DFT results

Compound & Space group & Theory & Cell volume V [Å³] & Number of atoms in the cell & Volume per atom [Å³] \\
\hline
cubic lanthanum iron oxide & Pm$\bar{3}$m, cubic & DFT (PBE) & 58.06 & 5 & 11.61 \\